First-principles data

At the r2SCAN+rVV10 with HSE06 band edges level, TiTe₂(0001) [P3̄m1] on Ag₂BaSnSe₄(001) [I222] (remark: this method failed a lab check: a barrier's change between two metals on one substrate) shows an n-type Schottky barrier height of 0.784 eV and a p-type Schottky barrier height of 0.0891 eV.
At the r²SCAN level, potassium octafluorotantalate (P6₃mc) shows a bulk modulus K of 33 GPa.
According to r²SCAN, Co2 Ga4 Ni1 (I4/mmm) has a bulk modulus K of 154 GPa.
According to GGA-PBEsol, C4 Cs3 N4 Rb1 (Fmm2) has a θ_D from elastic constants of 115.8 K.
According to r2SCAN+rVV10, beta-zirconium nitride iodide has a mean atomic volume of 21.1 Å³/atom.
According to rigid-ion Morse (force field), nickel oxide (R3̄m) (uniaxial strain ∥ [112̄0]: -2.25%) has a frequency of the highest optical mode at Γ in the computed cell of 731.9 cm-1, a ΔE vs. the undeformed cell of 4.488 meV per atom and a uniaxial stress σ (positive in tension) of -7.006 GPa.
At the GGA-PBEsol level, the (010) surface of ZrTiSi4 (P-1) (10.0 Å film) shows a work function of 3.91 eV.
At the r²SCAN level, Co3 Pd1 Zr8 (C222) shows a theoretical density of 7.39 g/cc.
According to PBEsol+DMFT, niobium phosphide (R3m) has a maximum dynamically screened moment of a d shell in the paramagnetic state of 0.175 Bohr magnetons, a maximum instantaneous local moment of a d shell of 1.744 Bohr magnetons and a quasiparticle mass enhancement of 1.121.
At the a learned potential level, amorphous Sb16Se84 (remark: the network and its density may be an artifact of the potential) shows a mass per unit volume of 4.607 g/cc and a number of atoms per unit volume of 32.326 atoms/nm³.
According to r²SCAN, potassium beryllium phosphate (Pna2₁) (T/K = 300) has a frequency at 90% cumulative lattice thermal conductivity for 100 nm grains of 559 cm-1.
According to HISS, TiRu3 (Pm-3m) has a density of states within about 0.2 eV of the Fermi energy of 0.806 states/eV per atom, a Fermi-surface average of v_F of 6.266 10⁵ m/s, an E_VRH of 332.2 GPa, a single-crystal elastic constant C11 of 408.4 GPa, a single-crystal elastic constant C12 of 242.7 GPa and a single-crystal elastic constant C44 of 167.8 GPa.
At the r²SCAN level, Mn1 Nb2 Pt3 (Cmmm) shows a bare plasma frequency ω_pl of 4.09 eV, a √⟨v_F²⟩ of 4.14 ×10⁵ m/s, an interconnect figure of merit ρλ of 13.6 ×10⁻¹⁶ Ω m², a lowest free-carrier plasma energy of 2.88 eV, a largest principal value of ω_p of 5.05 eV and a resistivity × MFP along the best axis of 9.88 ×10⁻¹⁶ Ω m².
At the r2SCAN+rVV10 level, Hg2 Na1 O4 Tc1 (I4̄m2) shows an unsigned quadrupole coupling constant (QCC) of Tc of 2.32 MHz, a highest Tc NQR frequency of 0.387 MHz, a zz component of the O electric-field-gradient tensor in its principal axis system of 3.05 ×10²¹ V/m², a η of the EFG at O of 0.03, an unsigned quadrupole coupling constant (QCC) of O of 1.89 MHz and a highest O NQR frequency of 0.566 MHz.
At the HSE level, Al1 Bi1 Cd1 Te1 (Pca2₁) shows a calculated bandgap of 0.92 eV.
At the GGA-PBEsol level, O9 Pb3 Ti2 Zr1 (Cmmm) (at 6 GPa) shows a reciprocal of the direction-averaged inverse hole effective mass of 0.429 mₑ.
At the r2SCAN+SOC level, hole transport in As1 S1 Se1 (C2/m) (remark: The undoped crystal's own electrons and holes change the coefficient by 10 μV/K or more up to 10¹⁹ per cm³ at 600 K and up to 10²⁰ at 900 K, and the second set's often at heavier doping and lower temperature too. Those values, of which some even have their sign reversed, hang on the gap, and on giving electrons and holes the same relaxation time. r2SCAN usually makes a gap too narrow. HSE06 gives these bands a gap of 0.69 eV) shows a thermopower S with 1e+18 carriers/cm³ at 600 K of 41 μV/K, a thermopower S with 1e+19 carriers/cm³ at 600 K of 370 μV/K, a thermopower S with 1e+20 carriers/cm³ at 600 K of 324 μV/K and a thermopower S with 1e+21 carriers/cm³ at 600 K of 145 μV/K.
According to r²SCAN, Au1 Co4 Sc5 (P4/mmm) has a Sc-3d N(E_F) per eV per Sc atom of 0.31, a Co-3d N(E_F) per eV per Co atom of 0.13 and an Au-5d N(E_F) per eV per Au atom of 0.062.
At the r²SCAN level, L12 HfPt₃ shows an average Bader charge of Hf of 2.01 e and an average Bader charge of Pt of -0.67 e.
According to r2SCAN+rVV10, Ca3 S1 Se2 (P3̄m1) has a phonon cutoff frequency of 318 cm-1, a zone-center wavenumber ν_LO of the highest longitudinal mode of 318 cm-1, a centroid of the phonon DOS of 171 cm-1, a Debye temperature from the first moment of the phonon density of states of 328 K, a max. phononic bandgap width of 0 cm-1 and an energy of zero-point lattice vibrations of 31.8 meV per atom.
At the r2SCAN+rVV10 shifted to the HSE06 gap level, HgCd2Se3 (Cc) shows a calculated offset of the absorption onset above the band gap of 0.02 eV, an energy at which direct absorption first reaches 10 per micrometre of 2.31 eV, a direct-transition absorption coefficient α(589 nm) of 8.6 per μm and an ideal solar conversion efficiency of a 0.5 micron thick PV cell without phonon-assisted absorption of 29.6 %.
According to r²SCAN, La1 Mn2 N1 Si1 (Cmcm) has a unit-cell parameter a of 3.874 Å, a b lattice parameter of 11.40 Å, a lattice parameter c of 7.270 Å, a theoretical density of 6.019 g/cc, a mean distance to the closest neighbouring atom of 2.197 Å and a minimum first-shell distance around N of 1.925 Å.
According to r2SCAN+rVV10, Pd(100) [Fm3̄m] deposited on NbAs(001) [I4₁md] has a shortest nearest-neighbour distance across the interface of 2.42 Å.
According to r²SCAN, As2 V3 (P4/m) has a real part of the dielectric function at 633 nm of 5.7 and an absorptive part ε_2 of the complex permittivity for 633 nm light of 19.